Simulation summary

Within PET-OMat-S (machine-learned potential), Y<sub>2</sub>RuZnC (space group P4/mmm) (-2% biaxial strain in the (100) plane) is found to have a cell volume per atom of 18 A^3/atom.